{"formula": "In2NBi", "sg": "P4/nmm", "xc": "r²SCAN", "cell volume (8 atoms) [Å³]": 175.6}
{"formula": "Mg6MnAs2 (magnesium manganese arsenide)", "sg": "P-62m", "xc": "GGA-PBEsol", "unit-cell volume (9 atoms) [Å³]": 177.1}
{"formula": "Pd2CuAg3 intermetallic", "sg": "P-1", "xc": "r²SCAN", "unit cell volume (12 atoms) [Å³]": 186.1, "volume per atom [Å³]": 15.51}
{"formula": "Zn2SnSiO6", "sg": "R3", "xc": "GGA-PBEsol", "volume of the unit cell (hexagonal axes, 30 atoms) [Å³]": 305.6}
{"formula": "SrCaRhGa", "sg": "R3m", "xc": "GGA-PBEsol", "volume of the unit cell (hexagonal axes, Z = 3) [Å³]": 355.0, "volume per atom [Å³]": 29.59}
{"formula": "CsRbHgGeSe4", "sg": "I222", "xc": "LDA", "unit cell volume [Å³]": 464.3, "number of formula units Z": 2}
{"formula": "KMgCdInSe2S2", "sg": "C2", "xc": "MACE-MPA-0 (machine-learned potential)", "unit cell volume [Å³]": 469.1, "number of formula units Z": 2, "volume per atom [Å³]": 29.32}
{"formula": "Cs2CuCo(CN)6", "sg": "Fm-3m", "xc": "r2SCAN+rVV10", "cell volume V (64 atoms) [Å³]": 1119}
{"formula": "TiSi3O8", "sg": "P3m1", "xc": "rigid-ion Morse (force field)", "unit-cell volume [Å³]": 221.8, "number of atoms in the cell": 12}
{"formula": "MgO", "sg": "Fm-3m", "xc": "MACE-MPA-0 (machine-learned potential)", "conventional cell volume (8 atoms) [Å³]": 77.12}
{"formula": "Al2Si2O7", "sg": "C2/m", "xc": "HSE", "unit cell volume (22 atoms) [Å³]": 214.1}
{"formula": "HfIrCoAl", "sg": "I-4m2", "xc": "HISS", "unit cell volume (8 atoms) [Å³]": 119.5, "volume per atom [Å³]": 14.94}
{"formula": "MgPb2SnTeS3", "sg": "Pm", "xc": "r²SCAN", "unit cell volume (Z = 1) [Å³]": 214.2}
{"formula": "Z phase (CrNbN)", "xc": "r2SCAN+rVV10", "volume of the conventional unit cell (6 atoms) [Å³]": 67.26}
{"formula": "La3Ir2 intermetallic", "sg": "R-3", "xc": "r²SCAN", "cell volume V (hexagonal axes, 45 atoms) [Å³]": 1199, "volume per atom [Å³]": 26.65}
{"formula": "In3AlP4 (indium aluminum phosphide)", "sg": "Cmmm", "xc": "r²SCAN", "cell volume [Å³]": 313.8, "number of formula units Z": 2, "volume per atom [Å³]": 19.62}